{"formula": "Li5YS4", "sg": "Immm", "xc": "r²SCAN+rVV10", "κ_lat along the a axis at room temperature from the phonon Boltzmann equation in r2SCAN [W m⁻¹ K⁻¹]": 7.16, "lattice thermal conductivity along the b axis at room temperature (BTE, r2SCAN) [W m⁻¹ K⁻¹]": 3.96, "κ_L along c at room temperature (r2SCAN-BTE) [W m⁻¹ K⁻¹]": 3.74, "phonon mean free path at which the normalized cumulative κ_L reaches 0.5 (BTE with r2SCAN, T = 300 K) [nm]": 25.3, "mean κ_lat at room temperature with no phonon–isotope scattering (r2SCAN phonon BTE) [W m⁻¹ K⁻¹]": 5.01, "τ_4ph⁻¹/τ_tot⁻¹ for heat-carrying modes (r2SCAN-BTE, T = 300 K) [%]": 8.1}
{"formula": "Zn2GeS4", "sg": "I-42m", "xc": "r2SCAN meta-GGA", "κ_lat along the a axis at room temperature from the phonon Boltzmann equation in r2SCAN [W m⁻¹ K⁻¹]": 10.40, "lattice thermal conductivity along the b axis at room temperature (BTE, r2SCAN) [W m⁻¹ K⁻¹]": 10.40, "κ_L along c at room temperature (r2SCAN-BTE) [W m⁻¹ K⁻¹]": 16.87, "phonon mean free path at which the normalized cumulative κ_L reaches 0.5 (BTE with r2SCAN, T = 300 K) [nm]": 155.4, "mean κ_lat at room temperature with no phonon–isotope scattering (r2SCAN phonon BTE) [W m⁻¹ K⁻¹]": 13.14, "τ_4ph⁻¹/τ_tot⁻¹ for heat-carrying modes (r2SCAN-BTE, T = 300 K) [%]": 9.6}
{"formula": "Ba3In2O6", "sg": "I4/mmm", "xc": "r2SCAN meta-GGA", "κ_lat along the a axis at room temperature from the phonon Boltzmann equation in r2SCAN [W m⁻¹ K⁻¹]": 2.61, "lattice thermal conductivity along the b axis at room temperature (BTE, r2SCAN) [W m⁻¹ K⁻¹]": 2.61, "κ_L along c at room temperature (r2SCAN-BTE) [W m⁻¹ K⁻¹]": 1.89, "phonon mean free path at which the normalized cumulative κ_L reaches 0.5 (BTE with r2SCAN, T = 300 K) [nm]": 10.2, "mean κ_lat at room temperature with no phonon–isotope scattering (r2SCAN phonon BTE) [W m⁻¹ K⁻¹]": 2.37, "τ_4ph⁻¹/τ_tot⁻¹ for heat-carrying modes (r2SCAN-BTE, T = 300 K) [%]": 19.0}
{"formula": "Y2MoO6", "sg": "C2/c", "xc": "r2SCAN meta-GGA", "κ_lat along the a axis at room temperature from the phonon Boltzmann equation in r2SCAN [W m⁻¹ K⁻¹]": 2.83, "lattice thermal conductivity along the b axis at room temperature (BTE, r2SCAN) [W m⁻¹ K⁻¹]": 2.54, "κ_L along c at room temperature (r2SCAN-BTE) [W m⁻¹ K⁻¹]": 3.50, "phonon mean free path at which the normalized cumulative κ_L reaches 0.5 (BTE with r2SCAN, T = 300 K) [nm]": 18.9, "mean κ_lat at room temperature with no phonon–isotope scattering (r2SCAN phonon BTE) [W m⁻¹ K⁻¹]": 3.02, "τ_4ph⁻¹/τ_tot⁻¹ for heat-carrying modes (r2SCAN-BTE, T = 300 K) [%]": 5.0}
{"formula": "BiO2", "sg": "C2/c", "xc": "r2SCAN meta-GGA", "κ_lat along the a axis at room temperature from the phonon Boltzmann equation in r2SCAN [W m⁻¹ K⁻¹]": 5.09, "lattice thermal conductivity along the b axis at room temperature (BTE, r2SCAN) [W m⁻¹ K⁻¹]": 4.08, "κ_L along c at room temperature (r2SCAN-BTE) [W m⁻¹ K⁻¹]": 5.47, "phonon mean free path at which the normalized cumulative κ_L reaches 0.5 (BTE with r2SCAN, T = 300 K) [nm]": 18.1, "mean κ_lat at room temperature with no phonon–isotope scattering (r2SCAN phonon BTE) [W m⁻¹ K⁻¹]": 4.60, "τ_4ph⁻¹/τ_tot⁻¹ for heat-carrying modes (r2SCAN-BTE, T = 300 K) [%]": 10.2}
{"formula": "BaTe3O8", "sg": "C2/c", "xc": "r2SCAN meta-GGA", "κ_lat along the a axis at room temperature from the phonon Boltzmann equation in r2SCAN [W m⁻¹ K⁻¹]": 2.75, "lattice thermal conductivity along the b axis at room temperature (BTE, r2SCAN) [W m⁻¹ K⁻¹]": 2.11, "κ_L along c at room temperature (r2SCAN-BTE) [W m⁻¹ K⁻¹]": 4.37, "phonon mean free path at which the normalized cumulative κ_L reaches 0.5 (BTE with r2SCAN, T = 300 K) [nm]": 28.6, "mean κ_lat at room temperature with no phonon–isotope scattering (r2SCAN phonon BTE) [W m⁻¹ K⁻¹]": 3.29, "τ_4ph⁻¹/τ_tot⁻¹ for heat-carrying modes (r2SCAN-BTE, T = 300 K) [%]": 5.9}
{"formula": "MgGa2Te4", "sg": "I-4", "xc": "r2SCAN meta-GGA", "κ_lat along the a axis at room temperature from the phonon Boltzmann equation in r2SCAN [W m⁻¹ K⁻¹]": 3.92, "lattice thermal conductivity along the b axis at room temperature (BTE, r2SCAN) [W m⁻¹ K⁻¹]": 3.92, "κ_L along c at room temperature (r2SCAN-BTE) [W m⁻¹ K⁻¹]": 5.55, "phonon mean free path at which the normalized cumulative κ_L reaches 0.5 (BTE with r2SCAN, T = 300 K) [nm]": 82.1, "mean κ_lat at room temperature with no phonon–isotope scattering (r2SCAN phonon BTE) [W m⁻¹ K⁻¹]": 4.57, "τ_4ph⁻¹/τ_tot⁻¹ for heat-carrying modes (r2SCAN-BTE, T = 300 K) [%]": 8.5}